Simulation summary

Calculations on triclinic Sn₃HgAg₇GdTe₄Se₈ in P1 with r2SCAN+rVV10 (remark: the magnetic order is undecided) yield a total spin moment per formula unit of 7.00 μB.